Calculated properties

compound & symmetry & functional & net magnetic moment [μB per formula unit] \\
\hline
orthorhombic KNaTe & Pnma & hybrid DFT (HSE06) & 0.00 \\